DFT results

crystal & space group & method & remark & result \\
\hline
tetragonal Na$_2$MgSiS$_4$ & I$\bar{4}$2m, No. 121 & DFT (PBEsol) & - & cell volume 314.1 Å³; number of atoms in the cell 16 \\
tetragonal Ni$_5$GaP & P4/mmm, No. 123 & r2SCAN meta-GGA & - & cell volume 78.75 Å³; number of formula units Z 1 \\
tetragonal NbZn$_2$Al$_3$ & P4/mmm, No. 123 & r2SCAN meta-GGA & - & cell volume 95.00 Å³; number of formula units Z 1 \\
tetragonal Mg$_2$AsH & P4/mmm, No. 123 & PW91 & - & cell volume (4 atoms) 65.84 Å³; volume per atom 16.46 Å³ \\
SrDyAuSe3 & Pnma & r²SCAN+rVV10 & - & cell volume 597.8 Å³; number of formula units Z 4 \\
hexagonal CuCNS & P6$_3$mc, No. 186 & HSE06 hybrid DFT & - & cell volume (8 atoms) 143.2 Å³; volume per atom 17.91 Å³ \\
monoclinic Cs$_2$Br$_3$Cl$_6$ & C2/c, No. 15 & r²SCAN+rVV10 & - & cell volume 1456 Å³; number of formula units Z 4 \\
CdMg4ZnSe6 & P3m1 & r²SCAN+D4 & - & cell volume (Z = 1) 310.2 Å³; volume per atom 25.85 Å³ \\
trigonal CoCu & P$\bar{3}$m1, No. 164 & PET-OMat-S (machine-learned potential) & - & cell volume (6 atoms) 67.86 Å³ \\
trigonal WSiC$_2$ & P3m1, No. 156 & PW91 & - & cell volume (8 atoms) 94.95 Å³; volume per atom 11.87 Å³ \\
trigonal Mg$_3$IrCu$_2$ & P$\bar{3}$m1, No. 164 & r2SCAN meta-GGA & - & cell volume 179.4 Å³; number of formula units Z 2 \\
Tm5Ge3C & P63/mcm & r2SCAN meta-GGA & - & cell volume 380.9 Å³; number of formula units Z 2; volume per atom 21.16 Å³ \\
monoclinic PtPd$_4$NiSi$_3$ & Pm, No. 6 & SevenNet-0 (machine-learned potential) & doubtful: it relaxed to a cell whose proportions differ from the given one's by over 8% & cell volume (Z = 1) 129.4 Å³; volume per atom 14.37 Å³ \\
tetragonal MoPt$_3$ & I4/mmm, No. 139 & EAM (force field) & - & cell volume (Z = 2) 122.8 Å³ \\
orthorhombic ordered Ba$_{0.5}$Ca$_{0.5}$Al$_2$Se$_2$Te$_2$ & C222, No. 21 & r2SCAN meta-GGA & - & cell volume 870.5 Å³; number of atoms in the cell 28 \\
rhombohedral RbGeP & R3m, No. 160 & DFT (PBEsol) & - & cell volume (hexagonal axes, Z = 3) 236.4 Å³; volume per atom 26.26 Å³ \\
tetragonal MgBe$_3$SiN$_4$ & P4$_2$/m, No. 84 & HSE06 hybrid DFT & - & cell volume (Z = 4) 292.3 Å³ \\
hexagonal MgMn$_6$Al$_3$As$_3$ & P$\bar{6}$m2, No. 187 & DFT (PBE) & - & cell volume (Z = 1) 187.6 Å³; volume per atom 14.43 Å³ \\
Cu3Au-type TaIr$_3$ & - & MACE-MPA-0 (machine-learned potential) & - & cell volume 60.46 Å³; number of atoms in the cell 4 \\
trigonal InGaNAs & P3m1, No. 156 & DFT (PBE) & - & cell volume (4 atoms) 78.72 Å³; volume per atom 19.68 Å³ \\
triclinic Zn$_{19}$Ge(CN$_2$)$_{20}$ & P1, No. 1 & r2SCAN meta-GGA & - & cell volume (80 atoms) 1045 Å³; volume per atom 13.06 Å³ \\
orthorhombic Rb$_2$PdBi$_2$ & Cmcm, No. 63 & r²SCAN+rVV10 & - & cell volume 725.4 Å³; number of atoms in the cell 20 \\
tetragonal Ba$_2$IrZnN & P4/mmm, No. 123 & r2SCAN meta-GGA & - & cell volume (Z = 1) 128.2 Å³ \\
cubic Cd & Fm$\bar{3}$m, No. 225 & PET-OMat-S (machine-learned potential) & - & cell volume (4 atoms) 90.67 Å³ \\
tetragonal Ti$_2$Fe$_2$Ni$_2$GaAl & P$\bar{4}$m2, No. 115 & SevenNet-0 (machine-learned potential) & - & cell volume 100.5 Å³; number of formula units Z 1; volume per atom 12.56 Å³ \\
tetragonal Mg$_2$NbAg$_3$ & P4/mmm, No. 123 & r2SCAN meta-GGA & - & cell volume 106.1 Å³; number of formula units Z 1 \\
triclinic Hf$_3$ZrO$_8$ & P1, No. 1 & MACE-MPA-0+D3(BJ) (machine-learned potential) & - & cell volume 134.5 Å³; number of formula units Z 1 \\
rhombohedral KLiInAs & R3m, No. 160 & r2SCAN meta-GGA & - & cell volume (hexagonal axes, 12 atoms) 335.5 Å³ \\
monoclinic Fe$_2$GeO$_5$ & P2/m, No. 10 & HSE06 hybrid DFT & - & cell volume (Z = 4) 392.6 Å³; volume per atom 12.27 Å³ \\
tetragonal Ca$_2$Ni$_4$RhAs$_3$ & P$\bar{4}$m2, No. 115 & r2SCAN meta-GGA & - & cell volume (Z = 1) 159.3 Å³ \\
orthorhombic CaLa$_2$CuAl$_3$Ge$_2$ & Amm2, No. 38 & AM05 & - & cell volume 382.6 Å³; number of atoms in the cell 18; volume per atom 21.25 Å³ \\
Bi2CoMnO6 & C2/c & r²SCAN+U & - & cell volume 476.8 Å³; number of atoms in the cell 40 \\